Simulation summary

According to DFT (r2SCAN), Mo2NiB2 (space group P4/mbm) has an energy above hull of 65 meV/atom, a cohesive energy of 6.10 eV/atom, a states at Fermi level of 0.39 per eV per atom, an unenhanced Sommerfeld coefficient of 4.60 mJ/(mol K²) and a density of 8.80 g/cm³. Experimentally, Mo2NiB2 (Immm) has a density of 8.4 g/cm³.
At the DFT (r2SCAN) level, rhombohedral Os3YRb2O12 (space group #166) shows an energy above hull of 68 meV/atom, a cohesive energy of 5.20 eV/atom, a states at Fermi level of 0.44 per eV per atom, an unenhanced Sommerfeld coefficient of 18.7 mJ/(mol K²), a density of 6.05 g/cm³ and a formation energy with spin-orbit coupling of -1.650 eV/atom.
According to DFT (r2SCAN), orthorhombic Ga6Cu6Hf (space group #71) has an energy above hull of 0.0 meV/atom, a cohesive energy of 3.83 eV/atom, a states at Fermi level of 0.21 per eV per atom, an unenhanced Sommerfeld coefficient of 6.5 mJ/(mol K²), a density of 9.04 g/cm³ and a formation energy with spin-orbit coupling of -0.233 eV/atom.
According to DFT (r2SCAN), orthorhombic IrNb (space group #51) has an energy above hull of 8 meV/atom, a cohesive energy of 7.36 eV/atom, a states at Fermi level of 0.76 per eV per atom, an unenhanced Sommerfeld coefficient of 3.58 mJ/(mol K²), a density of 14.93 g/cm³ and a formation energy with spin-orbit coupling of -0.579 eV/atom. Measurements on IrNb (L1_0, P4/mmm) find a density of 15.2 g/cm³.
According to DFT (r2SCAN), BaMg2ZnGe (space group I4mm) has an energy above hull of 42 meV/atom, a cohesive energy of 2.56 eV/atom, a states at Fermi level of 0.37 per eV per atom, an unenhanced Sommerfeld coefficient of 4.30 mJ/(mol K²) and a density of 4.27 g/cm³.
At the DFT (r2SCAN) level, Mg6InGa (space group C2/m) shows an energy above hull of 42 meV/atom, a cohesive energy of 2.01 eV/atom, a states at Fermi level of 0.39 per eV per atom, an unenhanced Sommerfeld coefficient of 7.44 mJ/(mol K²) and a density of 3.22 g/cm³.
At the r2SCAN+rVV10 level, monoclinic SnLa6Se5 (space group #12) shows an energy above hull of 2 meV/atom, a cohesive energy of 5.59 eV/atom, a states at Fermi level of 0.47 per eV per atom, an unenhanced Sommerfeld coefficient of 13.4 mJ/(mol K²), a density of 6.34 g/cm³ and a formation energy with spin-orbit coupling of -2.062 eV/atom.
At the DFT (r2SCAN) level, YZr2Zn3 (space group P4/mmm) shows an energy above hull of 23 meV/atom, a cohesive energy of 3.64 eV/atom, a states at Fermi level of 0.58 per eV per atom, an unenhanced Sommerfeld coefficient of 8.16 mJ/(mol K²) and a density of 6.60 g/cm³.
According to DFT (r2SCAN), trigonal TiHf2As3 (space group #164) has an energy above hull of 89 meV/atom, a cohesive energy of 5.37 eV/atom, a states at Fermi level of 0.42 per eV per atom, an unenhanced Sommerfeld coefficient of 6.00 mJ/(mol K²), a density of 9.14 g/cm³ and a formation energy with spin-orbit coupling of -1.030 eV/atom.
According to DFT (r2SCAN), tetragonal Ir8Co (space group #139) has an energy above hull of 25 meV/atom, a cohesive energy of 6.83 eV/atom, a states at Fermi level of 0.93 per eV per atom, an unenhanced Sommerfeld coefficient of 19.80 mJ/(mol K²), a density of 21.18 g/cm³ and a formation energy with spin-orbit coupling of 0.018 eV/atom.
According to DFT (r2SCAN), tetragonal HgIr2Lu3 (space group #123) has an energy above hull of 0.0 meV/atom, a cohesive energy of 5.49 eV/atom, a states at Fermi level of 0.42 per eV per atom, an unenhanced Sommerfeld coefficient of 6.00 mJ/(mol K²), a density of 15.17 g/cm³ and a formation energy with spin-orbit coupling of -0.884 eV/atom.
At the DFT (r2SCAN) level, orthorhombic Ga3Pd2Mg3 (space group #63) shows an energy above hull of 31 meV/atom, a cohesive energy of 3.20 eV/atom, a states at Fermi level of 0.32 per eV per atom, an unenhanced Sommerfeld coefficient of 6.08 mJ/(mol K²) and a density of 5.78 g/cm³.
According to r2SCAN+rVV10, In3Se4 (space group R-3m) has an energy above hull of 11 meV/atom, a cohesive energy of 3.34 eV/atom, a states at Fermi level of 0.14 per eV per atom, an unenhanced Sommerfeld coefficient of 2.31 mJ/(mol K²) and a density of 6.22 g/cm³.
According to DFT (r2SCAN), tetragonal PdTiMg (space group #129) has an energy above hull of 0.0 meV/atom, a cohesive energy of 3.99 eV/atom, a states at Fermi level of 0.55 per eV per atom, an unenhanced Sommerfeld coefficient of 3.90 mJ/(mol K²) and a density of 5.80 g/cm³.
According to DFT (r2SCAN), monoclinic VSc5N6 (space group #12) has an energy above hull of 36 meV/atom, a cohesive energy of 6.47 eV/atom, a states at Fermi level of 0.19 per eV per atom, an unenhanced Sommerfeld coefficient of 5.4 mJ/(mol K²) and a density of 4.56 g/cm³.
According to r2SCAN+rVV10, SrY6OsBr12 (space group R-3) has an energy above hull of 1 meV/atom, a cohesive energy of 4.59 eV/atom, a states at Fermi level of 0.22 per eV per atom, an unenhanced Sommerfeld coefficient of 10.4 mJ/(mol K²), a density of 4.61 g/cm³ and a formation energy with spin-orbit coupling of -1.872 eV/atom.